When Zn2MnAl3S8 in R-3m (calculated at 300 K) is calculated with DFT (r2SCAN) (remark: metallic, and in good metals electrons carry most of the heat; the lattice part leaves out scattering by electrons, so may be too high), the single-grain lattice thermal conductivity κ_l (a axis, 100 nm grain) is 4.8 W/(m K), the intragrain lattice thermal conductivity along b for a grain size of 100 nm is 4.8 W/(m K) and the κ_L ∥ c (within one 100 nm grain) is 4.6 W/(m K).

When CoMn(PO4)2 in P21/m (calculated at 300 K) is calculated with r2SCAN+U, the single-grain lattice thermal conductivity κ_l (a axis, 100 nm grain) is 3.8 W/(m K), the intragrain lattice thermal conductivity along b for a grain size of 100 nm is 4.8 W/(m K) and the κ_L ∥ c (within one 100 nm grain) is 3.5 W/(m K).

We ran r2SCAN+U on SrCo3(P2O7)2 in P21/c (at 300 K) and found that its single-grain lattice thermal conductivity κ_l (a axis, 100 nm grain) is 2.3 W/(m K), its intragrain lattice thermal conductivity along b for a grain size of 100 nm is 2.1 W/(m K) and its κ_L ∥ c (within one 100 nm grain) is 2.4 W/(m K).

When CrV2MoO6 in R3 (calculated at 300 K) is calculated with r2SCAN+U, the single-grain lattice thermal conductivity κ_l (a axis, 100 nm grain) is 9.9 W/(m K), the intragrain lattice thermal conductivity along b for a grain size of 100 nm is 9.9 W/(m K) and the κ_L ∥ c (within one 100 nm grain) is 12 W/(m K).

When Na2AuSb in Cmcm (at 300 K) is calculated with r2SCAN+rVV10, the single-grain lattice thermal conductivity κ_l (a axis, 100 nm grain) is 0.67 W/(m K), the intragrain lattice thermal conductivity along b for a grain size of 100 nm is 0.55 W/(m K) and the κ_L ∥ c (within one 100 nm grain) is 0.95 W/(m K).

When CsYHgSe3 in Cmcm (calculated at 300 K) is calculated with r2SCAN+rVV10, the single-grain lattice thermal conductivity κ_l (a axis, 100 nm grain) is 1.2 W/(m K), the intragrain lattice thermal conductivity along b for a grain size of 100 nm is 0.39 W/(m K) and the κ_L ∥ c (within one 100 nm grain) is 0.95 W/(m K).

We ran r2SCAN+U on SrFe2(P2O7)2 in P-1 (at 300 K) and found that its single-grain lattice thermal conductivity κ_l (a axis, 100 nm grain) is 2.3 W/(m K), its intragrain lattice thermal conductivity along b for a grain size of 100 nm is 2.5 W/(m K) and its κ_L ∥ c (within one 100 nm grain) is 1.8 W/(m K).

When LaGaOS2 in Pbcm (at 600 K) is calculated with DFT (r2SCAN), the single-grain lattice thermal conductivity κ_l (a axis, 100 nm grain) is 1.1 W/(m K), the intragrain lattice thermal conductivity along b for a grain size of 100 nm is 1.2 W/(m K) and the κ_L ∥ c (within one 100 nm grain) is 1.5 W/(m K).

We ran r2SCAN+rVV10 on olivine-type Ca2SiSe4 (calculated at 300 K) and found that its single-grain lattice thermal conductivity κ_l (a axis, 100 nm grain) is 1.1 W/(m K), its intragrain lattice thermal conductivity along b for a grain size of 100 nm is 1.6 W/(m K) and its κ_L ∥ c (within one 100 nm grain) is 2.3 W/(m K).

We ran DFT (r2SCAN) on Mg3N2 in P63/mmc (calculated at 300 K) and found that its single-grain lattice thermal conductivity κ_l (a axis, 100 nm grain) is 7.2 W/(m K), its intragrain lattice thermal conductivity along b for a grain size of 100 nm is 7.2 W/(m K) and its κ_L ∥ c (within one 100 nm grain) is 10 W/(m K).

We ran r2SCAN+rVV10 on Y3In3ZrTe8 in R-3m (calculated at 300 K) (remark: metallic, and in good metals electrons carry most of the heat; the lattice part leaves out scattering by electrons, so may be too high) and found that its single-grain lattice thermal conductivity κ_l (a axis, 100 nm grain) is 1.1 W/(m K), its intragrain lattice thermal conductivity along b for a grain size of 100 nm is 1.1 W/(m K) and its κ_L ∥ c (within one 100 nm grain) is 0.65 W/(m K).

We ran DFT (r2SCAN) on Sr2FeCrAsO3 in P4/nmm (at 600 K) and found that its single-grain lattice thermal conductivity κ_l (a axis, 100 nm grain) is 2.8 W/(m K), its intragrain lattice thermal conductivity along b for a grain size of 100 nm is 2.8 W/(m K) and its κ_L ∥ c (within one 100 nm grain) is 1.1 W/(m K).

When Pb3TiO5 in P21 (at 300 K) is calculated with DFT (r2SCAN), the single-grain lattice thermal conductivity κ_l (a axis, 100 nm grain) is 0.96 W/(m K), the intragrain lattice thermal conductivity along b for a grain size of 100 nm is 0.74 W/(m K) and the κ_L ∥ c (within one 100 nm grain) is 1.0 W/(m K).

When GaCrTeO6 in P42nm (calculated at 300 K) is calculated with r2SCAN+U, the single-grain lattice thermal conductivity κ_l (a axis, 100 nm grain) is 14 W/(m K), the intragrain lattice thermal conductivity along b for a grain size of 100 nm is 14 W/(m K) and the κ_L ∥ c (within one 100 nm grain) is 13 W/(m K).

We ran r2SCAN+rVV10 on ordered AgInTe0.5S1.5 in C2 (calculated at 300 K) and found that its single-grain lattice thermal conductivity κ_l (a axis, 100 nm grain) is 0.57 W/(m K), its intragrain lattice thermal conductivity along b for a grain size of 100 nm is 0.44 W/(m K) and its κ_L ∥ c (within one 100 nm grain) is 0.52 W/(m K).

We ran r2SCAN+rVV10 on GeAsSe in C2/m (calculated at 300 K) and found that its single-grain lattice thermal conductivity κ_l (a axis, 100 nm grain) is 0.97 W/(m K), its intragrain lattice thermal conductivity along b for a grain size of 100 nm is 12 W/(m K) and its κ_L ∥ c (within one 100 nm grain) is 3.3 W/(m K).

We ran DFT (r2SCAN) on Cu3In3O8 in P21/c (calculated at 600 K) and found that its single-grain lattice thermal conductivity κ_l (a axis, 100 nm grain) is 3.4 W/(m K), its intragrain lattice thermal conductivity along b for a grain size of 100 nm is 2.7 W/(m K) and its κ_L ∥ c (within one 100 nm grain) is 2.8 W/(m K).

We ran DFT (r2SCAN) on AgMgPO4 in I-4 (calculated at 300 K) and found that its single-grain lattice thermal conductivity κ_l (a axis, 100 nm grain) is 1.5 W/(m K), its intragrain lattice thermal conductivity along b for a grain size of 100 nm is 1.5 W/(m K) and its κ_L ∥ c (within one 100 nm grain) is 1.4 W/(m K).

When CdBeSe2 in I-42d (calculated at 600 K) is calculated with DFT (r2SCAN), the single-grain lattice thermal conductivity κ_l (a axis, 100 nm grain) is 2.0 W/(m K), the intragrain lattice thermal conductivity along b for a grain size of 100 nm is 2.0 W/(m K) and the κ_L ∥ c (within one 100 nm grain) is 1.5 W/(m K).

When InOCl in Pmmn (calculated at 600 K) is calculated with r2SCAN+rVV10, the single-grain lattice thermal conductivity κ_l (a axis, 100 nm grain) is 3.6 W/(m K), the intragrain lattice thermal conductivity along b for a grain size of 100 nm is 3.3 W/(m K) and the κ_L ∥ c (within one 100 nm grain) is 0.36 W/(m K).

We ran DFT (r2SCAN) on Sr3GaN3 in P63/m (calculated at 300 K) and found that its single-grain lattice thermal conductivity κ_l (a axis, 100 nm grain) is 2.7 W/(m K), its intragrain lattice thermal conductivity along b for a grain size of 100 nm is 2.7 W/(m K) and its κ_L ∥ c (within one 100 nm grain) is 4.3 W/(m K).

We ran DFT (r2SCAN) on ScIn(AsO4)2 in I-4m2 (calculated at 600 K) and found that its single-grain lattice thermal conductivity κ_l (a axis, 100 nm grain) is 2.8 W/(m K), its intragrain lattice thermal conductivity along b for a grain size of 100 nm is 2.8 W/(m K) and its κ_L ∥ c (within one 100 nm grain) is 3.4 W/(m K).

When Na2CaP4O12 in P4/nbm (at 300 K) is calculated with DFT (r2SCAN), the κ_L ∥ c (within one 100 nm grain) is 2.4 W/(m K).

When HfTaO3N in P21 (at 300 K) is calculated with DFT (r2SCAN), the single-grain lattice thermal conductivity κ_l (a axis, 100 nm grain) is 7.4 W/(m K), the intragrain lattice thermal conductivity along b for a grain size of 100 nm is 9.1 W/(m K) and the κ_L ∥ c (within one 100 nm grain) is 7.2 W/(m K).

When Ca2InAlSe5 in Cmc21 (at 300 K) is calculated with r2SCAN+rVV10, the single-grain lattice thermal conductivity κ_l (a axis, 100 nm grain) is 1.6 W/(m K), the intragrain lattice thermal conductivity along b for a grain size of 100 nm is 0.48 W/(m K) and the κ_L ∥ c (within one 100 nm grain) is 0.61 W/(m K).

We ran DFT (r2SCAN) on Yb3P6O6N8 in P-3 (at 600 K) and found that its single-grain lattice thermal conductivity κ_l (a axis, 100 nm grain) is 1.6 W/(m K), its intragrain lattice thermal conductivity along b for a grain size of 100 nm is 1.6 W/(m K) and its κ_L ∥ c (within one 100 nm grain) is 0.59 W/(m K).

We ran r2SCAN+rVV10 on ordered MoTe0.5Se0.5S in P3m1 (calculated at 300 K) (remark: metallic, and in good metals electrons carry most of the heat; the lattice part leaves out scattering by electrons, so may be too high) and found that its single-grain lattice thermal conductivity κ_l (a axis, 100 nm grain) is 25 W/(m K), its intragrain lattice thermal conductivity along b for a grain size of 100 nm is 25 W/(m K) and its κ_L ∥ c (within one 100 nm grain) is 0.24 W/(m K).

When CuGePS in R3m (calculated at 600 K) is calculated with DFT (r2SCAN), the single-grain lattice thermal conductivity κ_l (a axis, 100 nm grain) is 4.9 W/(m K), the intragrain lattice thermal conductivity along b for a grain size of 100 nm is 4.9 W/(m K) and the κ_L ∥ c (within one 100 nm grain) is 3.7 W/(m K).

We ran DFT (r2SCAN) on Pr2O2Te in I4/mmm (at 600 K) and found that its single-grain lattice thermal conductivity κ_l (a axis, 100 nm grain) is 3.7 W/(m K), its intragrain lattice thermal conductivity along b for a grain size of 100 nm is 3.7 W/(m K) and its κ_L ∥ c (within one 100 nm grain) is 1.2 W/(m K).

We ran DFT (r2SCAN) on cotunnite HfO2 (calculated at 600 K) and found that its single-grain lattice thermal conductivity κ_l (a axis, 100 nm grain) is 3.6 W/(m K), its intragrain lattice thermal conductivity along b for a grain size of 100 nm is 4.3 W/(m K) and its κ_L ∥ c (within one 100 nm grain) is 3.0 W/(m K).

We ran DFT (r2SCAN) on TlRaIO6 in P312 (calculated at 600 K) and found that its single-grain lattice thermal conductivity κ_l (a axis, 100 nm grain) is 1.0 W/(m K), its intragrain lattice thermal conductivity along b for a grain size of 100 nm is 1.0 W/(m K) and its κ_L ∥ c (within one 100 nm grain) is 0.78 W/(m K).

When Ag2CuPTe4 in I-4 (calculated at 300 K) is calculated with r2SCAN+rVV10, the single-grain lattice thermal conductivity κ_l (a axis, 100 nm grain) is 0.49 W/(m K), the intragrain lattice thermal conductivity along b for a grain size of 100 nm is 0.49 W/(m K) and the κ_L ∥ c (within one 100 nm grain) is 0.39 W/(m K).